Computed values

zirconium dioxide (ZrO₂) [P4₂/nmc] was studied in r2SCAN+D3(BJ), where its volume of the conventional unit cell (Z = 2) equals 67.12 Å³. NaZnN [P4/nmm] was studied in r2SCAN meta-GGA, where its volume of the conventional unit cell (Z = 2) equals 75.24 Å³ and its volume per atom equals 12.54 Å³. Within r2SCAN+rVV10, KNa2Sb [Fm-3m] is found to have a volume of the conventional unit cell of 451.0 Å³, a number of formula units Z of 4 and a volume per atom of 28.19 Å³. Sb₂Te₂Se [R3m] was studied in r2SCAN+D4, where its volume of the conventional unit cell (hexagonal axes) equals 465.2 Å³, its number of formula units Z equals 3 and its volume per atom equals 31.01 Å³. Sc2AlBN4 [Pm] was studied in SevenNet-l3i5 (machine-learned potential), where its volume of the conventional unit cell (8 atoms) equals 80.41 Å³. AlSc₂N₃ [Immm] was studied in PET-MAD-S 1.6 (machine-learned potential), where its volume of the conventional unit cell (12 atoms) equals 124.2 Å³. Within r2SCAN+U, MgFe₂F₇ [P1̄] is found to have a volume of the conventional unit cell of 233.8 Å³, a number of atoms in the cell of 20 and a volume per atom of 11.69 Å³. Bi2RuAlO6 [R-3] was studied in DFT (PBEsol), where its volume of the conventional unit cell (hexagonal axes) equals 344.1 Å³ and its number of atoms in the cell equals 30. Within r2SCAN meta-GGA, TbFe4Al8 [I4/mmm] is found to have a volume of the conventional unit cell (26 atoms) of 380.1 Å³. Within r2SCAN meta-GGA, ScCdIn₂ [P4/mmm] is found to have a volume of the conventional unit cell of 87.76 Å³ and a number of atoms in the cell of 4. CaCoRh₄P₂ [Immm] was studied in r2SCAN meta-GGA, where its volume of the conventional unit cell (16 atoms) equals 234.1 Å³ and its volume per atom equals 14.63 Å³. Within r2SCAN+rVV10, KB₂F₇ [Pc] is found to have a volume of the conventional unit cell (20 atoms) of 255.8 Å³ and a volume per atom of 12.79 Å³. NaPb₁₄GdTe₂₄ [P1] was studied in r2SCAN+rVV10, where its volume of the conventional unit cell equals 1351 Å³ and its number of formula units Z equals 1. Within r2SCAN meta-GGA, Sr₂AlRhO₆ [Cm] is found to have a volume of the conventional unit cell of 708.0 Å³ and a number of formula units Z of 6. rock-salt lead(II) selenide was studied in DFT-LDA, where its volume of the conventional unit cell equals 220.4 Å³ and its number of atoms in the cell equals 8. FeRh5Ga4 [P4/mmm] was studied in PET-OMat-S (machine-learned potential), where its volume of the conventional unit cell (Z = 1) equals 139.1 Å³ and its volume per atom equals 13.91 Å³. LaYNi₄In₂ [P6̄m2] was studied in GAM, where its volume of the conventional unit cell equals 155.0 Å³ and its number of formula units Z equals 1. Within GAM, MgPbSn₂Te₄ [P2/m] is found to have a volume of the conventional unit cell (8 atoms) of 279.4 Å³. Within r2SCAN+rVV10, PdTiS₂ [P3m1] is found to have a volume of the conventional unit cell (Z = 1) of 69.60 Å³ and a volume per atom of 17.40 Å³. Within DFT (PBE), CsTi₂Se₄ [R3̄m] is found to have a volume of the conventional unit cell (hexagonal axes) of 1216 Å³, a number of atoms in the cell of 42 and a volume per atom of 28.95 Å³. Within PET-MAD-S 1.6 (machine-learned potential), palladium(II) sulfide (PdS) [P6₃/mmc] is found to have a volume of the conventional unit cell of 65.44 Å³ and a number of atoms in the cell of 4. Within DFT (PBEsol), Rh₂Zn [I4/mmm] is found to have a volume of the conventional unit cell (Z = 2) of 80.94 Å³. Within r2SCAN meta-GGA, Fe₇Ga [Im3̄m] is found to have a volume of the conventional unit cell (16 atoms) of 190.6 Å³. alpha-GeSe [Pnma] was studied in DFT-LDA, where its volume of the conventional unit cell equals 173.0 Å³, its number of atoms in the cell equals 8 and its volume per atom equals 21.63 Å³.